First-principles data

We ran DFT (PBEsol) on Co2Pt4Ni3 (C2/m) and found that its cell volume is 227.3 Å³, its number of formula units Z is 2 and its volume per atom is 12.63 Å³.
We ran PET-OMat-S (machine-learned potential) on InGa2AlSb4 (Cm) and found that its cell volume (16 atoms) is 506.9 Å³ and its volume per atom is 31.68 Å³.
We ran PET-OMat-S+D3(BJ) (machine-learned potential) on Cd4As3P5 (P1) and found that its cell volume (12 atoms) is 295.4 Å³.
We ran r2SCAN meta-GGA on Zr2PtAu3 (P4mm) and found that its cell volume (Z = 1) is 110.3 Å³ and its volume per atom is 18.38 Å³.
We ran r2SCAN meta-GGA on InGa2AlSe6 (C2/c) (remark: doubtful: a label or description may not fit the structure that was computed) and found that its cell volume is 958.0 Å³ and its number of formula units Z is 4.
When c-BP is calculated with DFT (PBEsol), the cell volume is 92.41 Å³ and the number of atoms in the cell is 8.
When Ti2VAg (P42/mmc) is calculated with DFT (PBEsol), the cell volume is 123.0 Å³ and the number of formula units Z is 2.
When CaB2C6 (Cmcm) is calculated with r2SCAN meta-GGA, the cell volume is 411.1 Å³, the number of atoms in the cell is 36 and the volume per atom is 11.42 Å³.
When Hg8Cd3MoTe12 (P1) is calculated with r²SCAN+rVV10, the cell volume (24 atoms) is 825.8 Å³.
We ran PET-MAD-S 1.6+D3(BJ) (machine-learned potential) on TiPtSi (Pnma) and found that its cell volume (Z = 4) is 174.4 Å³.
When B2 ScRu is calculated with DFT (PBEsol), the cell volume (Z = 1) is 31.83 Å³.
When LiNaAl2S4 (I-4) is calculated with HSE06 hybrid DFT, the cell volume (16 atoms) is 343.0 Å³.